At the r²SCAN with HSE06 band edges level, the a-HfO₂–BaSi₃ interface (remark: a learned potential made the glass; doubtful) shows a hole injection barrier of 4.59 eV.

At the r²SCAN with hybrid band edges level, amorphous TaYO4 on 4H-SiC (remark: a learned potential made the glass) shows a hole barrier from 4H-SiC into TaYO₄ of 2.484 eV.

At the r²SCAN with HSE06 band edges level, Ru3Al on amorphous Al2O3 (remark: a learned potential made the glass; doubtful) shows a hole injection barrier of 3.969 eV.

According to r²SCAN with HSE06 band edges, the a-HfO₂–RuSc interface (remark: a learned potential made the glass; doubtful) has a hole injection barrier of 4.39 eV.

According to r²SCAN+rVV10 with HSE06 band edges, monolayer PbI2 on Nb(110) (remark: the sheet didn't stay whole; this method failed a lab check: a barrier's change between two contacts, against spectra) has a hole injection barrier of 1.519 eV.

According to r²SCAN with HSE06 band edges, the a-ZrO₂–InTa interface (remark: a learned potential made the glass; doubtful) has a hole injection barrier of 3.90 eV.

According to r²SCAN with HSE06 band edges, the a-HfSiO₄–Hf₃Au interface (remark: a learned potential made the glass; doubtful) has a hole injection barrier of 4.80 eV.

At the r²SCAN with hybrid band edges level, the a-Hf₀.₆La₀.₄O₁.₈/GaN interface (remark: a learned potential made the glass) shows a hole barrier from GaN into Hf₀.₆La₀.₄O₁.₈ of 0.952 eV.

At the r²SCAN with HSE06 band edges level, PbTc on amorphous ZrO2 (remark: a learned potential made the glass; doubtful) shows a hole injection barrier of 3.839 eV.

According to r²SCAN with HSE06 band edges, the a-Al₂O₃–largely disordered AlSr interface (remark: a learned potential made the glass; doubtful) has a hole injection barrier of 5.25 eV.

According to r²SCAN with HSE06 band edges, the a-ZrO₂–crystalline ZrAlN₂ interface (remark: a learned potential made the glass; doubtful) has a hole injection barrier of 4.344 eV.

At the r²SCAN with HSE06 band edges level, the a-SiO₂–Ru interface (remark: a learned potential made the glass; doubtful) shows a hole injection barrier of 4.824 eV.

At the r²SCAN with HSE06 band edges level, the a-HfO₂–largely disordered Lu₃Ru interface, with 7 O/nm² at the interface (remark: a learned potential made the glass; doubtful) shows a hole injection barrier of 4.588 eV.

According to r²SCAN with hybrid band edges, the a-Al₀.₇B₀.₃O₀.₉₁N₀.₃₉/GaN interface (remark: a learned potential made the glass) has a hole barrier from GaN into Al₀.₇B₀.₃O₀.₉₁N₀.₃₉ of 0.411 eV.

At the r²SCAN with hybrid band edges level, the a-HfSiO₄/GaN interface (remark: a learned potential made the glass) shows a hole barrier from GaN into HfSiO₄ of 1.487 eV.

According to r²SCAN with hybrid band edges, the a-Be₀.₆Y₀.₄O₁.₂/GaN interface (remark: a learned potential made the glass) has a hole barrier from GaN into Be₀.₆Y₀.₄O₁.₂ of 1.511 eV.